Within r²SCAN, RuZn [P4/nmm] is found to have an imaginary part of the interband dielectric function at 3 eV of 34 and an imaginary part of the interband dielectric function at 5 eV of 8.2.
Within r²SCAN, Y3MgIn2 [Cmmm] is found to have an imaginary part of the interband dielectric function at 0.5 eV of 15, an imaginary part of the interband dielectric function at 0.75 eV of 15, an imaginary part of the interband dielectric function at 1 eV of 19, an imaginary part of the interband dielectric function at 1.25 eV of 31, an imaginary part of the interband dielectric function at 1.5 eV of 33 and an imaginary part of the interband dielectric function at 2 eV of 26.
PdPt₃Ga₄ [R3] was studied in r²SCAN, where its imaginary part of the interband dielectric function at 0.5 eV equals 17, its imaginary part of the interband dielectric function at 0.75 eV equals 21, its imaginary part of the interband dielectric function at 1 eV equals 34, its imaginary part of the interband dielectric function at 1.25 eV equals 35, its imaginary part of the interband dielectric function at 1.5 eV equals 26 and its imaginary part of the interband dielectric function at 2 eV equals 20.
Within r²SCAN, Mg2RhPd2Zn5 [P4/mbm] is found to have an imaginary part of the interband dielectric function at 0.5 eV of 77, an imaginary part of the interband dielectric function at 0.75 eV of 37, an imaginary part of the interband dielectric function at 1 eV of 20, an imaginary part of the interband dielectric function at 1.25 eV of 14, an imaginary part of the interband dielectric function at 1.5 eV of 14 and an imaginary part of the interband dielectric function at 2 eV of 20.
Within r²SCAN, La₂ScAg₂ [P4/mbm] is found to have an imaginary part of the interband dielectric function at 0.5 eV of 102, an imaginary part of the interband dielectric function at 0.75 eV of 68, an imaginary part of the interband dielectric function at 1 eV of 46, an imaginary part of the interband dielectric function at 1.25 eV of 26, an imaginary part of the interband dielectric function at 1.5 eV of 16 and an imaginary part of the interband dielectric function at 2 eV of 10.
Y6As2Te3S [C2/m] was studied in r²SCAN+rVV10, where its imaginary part of the interband dielectric function at 3 eV equals 5.4 and its imaginary part of the interband dielectric function at 5 eV equals 9.0.
MgSi [Cmcm] was studied in r²SCAN, where its imaginary part of the interband dielectric function at 3 eV equals 32 and its imaginary part of the interband dielectric function at 5 eV equals 6.9.
ZrCoRhSn [F-43m] was studied in r²SCAN, where its imaginary part of the interband dielectric function at 3 eV equals 18 and its imaginary part of the interband dielectric function at 5 eV equals 12.
Within r²SCAN+rVV10, Rh2AsTe [P4mm] is found to have an imaginary part of the interband dielectric function at 3 eV of 15 and an imaginary part of the interband dielectric function at 5 eV of 5.4.
BaSrPd2 [Amm2] was studied in r²SCAN, where its imaginary part of the interband dielectric function at 3 eV equals 10 and its imaginary part of the interband dielectric function at 5 eV equals 4.1.
Zr2BC [Cmcm] was studied in r²SCAN, where its imaginary part of the interband dielectric function at 0.5 eV equals 20, its imaginary part of the interband dielectric function at 0.75 eV equals 14, its imaginary part of the interband dielectric function at 1 eV equals 11, its imaginary part of the interband dielectric function at 1.25 eV equals 13, its imaginary part of the interband dielectric function at 1.5 eV equals 17 and its imaginary part of the interband dielectric function at 2 eV equals 15.
Within r²SCAN, La₂Pt₃SnGe₄ [P-4m2] is found to have an imaginary part of the interband dielectric function at 0.5 eV of 68, an imaginary part of the interband dielectric function at 0.75 eV of 31, an imaginary part of the interband dielectric function at 1 eV of 22, an imaginary part of the interband dielectric function at 1.25 eV of 22, an imaginary part of the interband dielectric function at 1.5 eV of 23 and an imaginary part of the interband dielectric function at 2 eV of 20.
BaPdPtSn [R3m] was studied in r²SCAN, where its imaginary part of the interband dielectric function at 0.5 eV equals 29, its imaginary part of the interband dielectric function at 0.75 eV equals 13, its imaginary part of the interband dielectric function at 1 eV equals 7.6, its imaginary part of the interband dielectric function at 1.25 eV equals 6.4, its imaginary part of the interband dielectric function at 1.5 eV equals 9.6 and its imaginary part of the interband dielectric function at 2 eV equals 8.7.
Within r²SCAN, GdZnGa [P6₃/mmc] is found to have an imaginary part of the interband dielectric function at 3 eV of 12 and an imaginary part of the interband dielectric function at 5 eV of 11.
Li₉Al₄ [C2/m] was studied in r²SCAN, where its imaginary part of the interband dielectric function at 0.5 eV equals 65, its imaginary part of the interband dielectric function at 0.75 eV equals 24, its imaginary part of the interband dielectric function at 1 eV equals 16, its imaginary part of the interband dielectric function at 1.25 eV equals 9.3, its imaginary part of the interband dielectric function at 1.5 eV equals 9.0 and its imaginary part of the interband dielectric function at 2 eV equals 15.
Mg₂Pd₃As₂ [C2/m] was studied in r²SCAN, where its imaginary part of the interband dielectric function at 0.5 eV equals 44, its imaginary part of the interband dielectric function at 0.75 eV equals 41, its imaginary part of the interband dielectric function at 1 eV equals 30, its imaginary part of the interband dielectric function at 1.25 eV equals 22, its imaginary part of the interband dielectric function at 1.5 eV equals 18 and its imaginary part of the interband dielectric function at 2 eV equals 14.
Within r²SCAN, LaAu₄Sn₆ [I-42m] is found to have an imaginary part of the interband dielectric function at 0.5 eV of 78, an imaginary part of the interband dielectric function at 0.75 eV of 77, an imaginary part of the interband dielectric function at 1 eV of 62, an imaginary part of the interband dielectric function at 1.25 eV of 53, an imaginary part of the interband dielectric function at 1.5 eV of 39 and an imaginary part of the interband dielectric function at 2 eV of 28.
HfZrBiSb [P-3m1] was studied in r²SCAN+rVV10, where its imaginary part of the interband dielectric function at 3 eV equals 16 and its imaginary part of the interband dielectric function at 5 eV equals 10.
Within r²SCAN, Pt3O4 [Pm-3n] is found to have an imaginary part of the interband dielectric function at 0.5 eV of 111, an imaginary part of the interband dielectric function at 0.75 eV of 42, an imaginary part of the interband dielectric function at 1 eV of 16, an imaginary part of the interband dielectric function at 1.25 eV of 9.7, an imaginary part of the interband dielectric function at 1.5 eV of 5.6 and an imaginary part of the interband dielectric function at 2 eV of 3.3.
Hf₂Pt₃Zn₂ [C2/m] was studied in r²SCAN, where its imaginary part of the interband dielectric function at 0.5 eV equals 51, its imaginary part of the interband dielectric function at 0.75 eV equals 49, its imaginary part of the interband dielectric function at 1 eV equals 37, its imaginary part of the interband dielectric function at 1.25 eV equals 27, its imaginary part of the interband dielectric function at 1.5 eV equals 25 and its imaginary part of the interband dielectric function at 2 eV equals 17.
Within r²SCAN, Sc₅Ni₄Zn [P4/mmm] is found to have an imaginary part of the interband dielectric function at 3 eV of 12 and an imaginary part of the interband dielectric function at 5 eV of 9.5.
SrAg₃Ga₃ [R-3m] was studied in r²SCAN, where its imaginary part of the interband dielectric function at 0.5 eV equals 108, its imaginary part of the interband dielectric function at 0.75 eV equals 60, its imaginary part of the interband dielectric function at 1 eV equals 56, its imaginary part of the interband dielectric function at 1.25 eV equals 41, its imaginary part of the interband dielectric function at 1.5 eV equals 33 and its imaginary part of the interband dielectric function at 2 eV equals 23.
TmZrSb [I4/mmm] was studied in r²SCAN, where its imaginary part of the interband dielectric function at 3 eV equals 12 and its imaginary part of the interband dielectric function at 5 eV equals 10.
YScPt₄In₂ [P-6m2] was studied in r²SCAN, where its imaginary part of the interband dielectric function at 0.5 eV equals 84, its imaginary part of the interband dielectric function at 0.75 eV equals 43, its imaginary part of the interband dielectric function at 1 eV equals 25, its imaginary part of the interband dielectric function at 1.25 eV equals 18, its imaginary part of the interband dielectric function at 1.5 eV equals 16 and its imaginary part of the interband dielectric function at 2 eV equals 12.